DFT results

orthorhombic nickel disilicide in Pnnm by GFN1-xTB (tight binding) => volume of the conventional unit cell 93.13 Å³, number of atoms in the cell 6
monoclinic C2H4N4 in P2_1/c by CHGNet 0.3.0+D3(BJ) (machine-learned potential) => volume of the conventional unit cell (Z = 4) 405.7 Å³, volume per atom 10.14 Å³
orthorhombic Ta2S5 in Pmmn by GGA-PBEsol => volume of the conventional unit cell 373.3 Å³, number of formula units Z 2, volume per atom 26.66 Å³
triclinic Cr2Si5O12 in P1 by r2SCAN+U => volume of the conventional unit cell 527.8 Å³, number of atoms in the cell 38
tetragonal SnAg2CaSe4 in I-4 by r²SCAN => volume of the conventional unit cell (16 atoms) 473.6 Å³
trigonal In2AgNi2 in P3m1 by HSE => volume of the conventional unit cell 85.28 Å³, number of formula units Z 1
cubic FeTa3 in Fm-3m by GGA-PBE => volume of the conventional unit cell (16 atoms) 258.8 Å³
rhombohedral Be4Au3 in R-3 by revTPSS => volume of the conventional unit cell (hexagonal axes, 42 atoms) 507.8 Å³
orthorhombic Mg5Pr4Ge6 in Cmc2_1 by r²SCAN => volume of the conventional unit cell (Z = 4) 1434 Å³, volume per atom 23.90 Å³
orthorhombic Rh5Ru3 in Pmm2 by GGA-PBEsol => volume of the conventional unit cell (Z = 1) 107.5 Å³
tetragonal NiRh2Hf in P4/mmm by HSE => volume of the conventional unit cell (Z = 1) 56.84 Å³
α-tin(II) sulfide in Pnma by PET-OMat-S (machine-learned potential) => volume of the conventional unit cell 205.2 Å³, number of formula units Z 4, volume per atom 25.65 Å³
Gd3Pt2AuBi3 in P3m1 by r²SCAN => volume of the conventional unit cell (Z = 1) 236.6 Å³, volume per atom 26.29 Å³
trigonal Al5Ti in P-3m1 by GGA-PBE => volume of the conventional unit cell 199.4 Å³, number of atoms in the cell 12
monoclinic NbGaO2 in P2_1/m by r²SCAN => volume of the conventional unit cell 475.5 Å³, number of formula units Z 8, volume per atom 14.86 Å³
rhombohedral AuSbF6 in R-3 by HISS => volume of the conventional unit cell (hexagonal axes, Z = 3) 470.0 Å³, volume per atom 19.58 Å³
monoclinic V2Li3O5 in C2/m by r²SCAN => volume of the conventional unit cell (Z = 4) 335.2 Å³
L11 silver antimony telluride by r2SCAN+rVV10 => volume of the conventional unit cell (hexagonal axes, Z = 3) 333.6 Å³, volume per atom 27.80 Å³
orthorhombic Al6Ir2CoNbTi2 in Amm2 by HISS => volume of the conventional unit cell (Z = 2) 343.9 Å³, volume per atom 14.33 Å³
tetragonal Ga2Zn2SrN4 in P4/m by r²SCAN => volume of the conventional unit cell 225.0 Å³, number of formula units Z 2
tetragonal GaNi3La2Si4 in P-4m2 by r²SCAN => volume of the conventional unit cell 165.9 Å³, number of formula units Z 1, volume per atom 16.59 Å³
tetragonal TaHfRu4Si4 in P4/mmm by WC => volume of the conventional unit cell (10 atoms) 149.8 Å³
MgHf3Zr4N8 in R-3m by r²SCAN => volume of the conventional unit cell (hexagonal axes, Z = 3) 561.1 Å³
stoiberite (V2Cu5O10) by r2SCAN+U => volume of the conventional unit cell (68 atoms) 788.8 Å³